cubic CdSe (100) covered by tetragonal CdZnTe2 (001) [zincblende (100)], lattice match 3
functional: HSE06
remark: not checked against measurements
valence band offset Ev(CdZnTe2) − Ev(CdSe): 0.81 eV
conduction band offset Ec(CdZnTe2) − Ec(CdSe): 0.95 eV

orthorhombic BaTiO3 (100) covered by tetragonal AlGaAs2 (001) [zincblende (100)], lattice match 2
functional: r2SCAN+rVV10 with HSE06 band edges
valence band offset Ev(AlGaAs2) − Ev(BaTiO3): 2.57 eV
conduction band offset Ec(AlGaAs2) − Ec(BaTiO3): 0.808 eV

tetragonal HgCdTe2 (100) [zincblende (110)] covered by cubic NaCl (100)
functional: r2SCAN+rVV10 with HSE06 band edges
valence band offset Ev(NaCl) − Ev(HgCdTe2): -2.24 eV
conduction band offset Ec(NaCl) − Ec(HgCdTe2): 4.01 eV

cubic BaZrO3 (110) covered by orthorhombic CaZrO3 (001)
functional: r2SCAN+rVV10 with HSE06 band edges
valence band offset Ev(CaZrO3) − Ev(BaZrO3): -0.146 eV
conduction band offset Ec(CaZrO3) − Ec(BaZrO3): 0.808 eV